Calculated properties

[r2SCAN+rVV10] HgBiAs (Aem2): crystal elongation from the Wulff construction = 1.16, equilibrium crystal shape (ECS) flatness = 1.014, Wulff area fraction of the main facet family = 20 %, ⟨γ⟩_Wulff = 0.51 J/m^2, E_f of a 5 nm nanoparticle = 0.112 eV atom⁻¹, degree of sphericity of the equilibrium crystal habit = 0.94
[r2SCAN] monoclinic Sr4Nb5O15 (C2/m): crystal elongation from the Wulff construction = 1.03, equilibrium crystal shape (ECS) flatness = 1.054, Wulff area fraction of the main facet family = 35 %, ⟨γ⟩_Wulff = 1.28 J/m^2, E_f of a 5 nm nanoparticle = -2.986 eV atom⁻¹, degree of sphericity of the equilibrium crystal habit = 0.92
[r2SCAN] hexagonal Gd2RhSi3 (P6/mmm): crystal elongation from the Wulff construction = 1, equilibrium crystal shape (ECS) flatness = 1.11, ⟨γ⟩_Wulff = 1.36 J/m^2, E_f of a 5 nm nanoparticle = -0.741 eV atom⁻¹, degree of sphericity of the equilibrium crystal habit = 0.92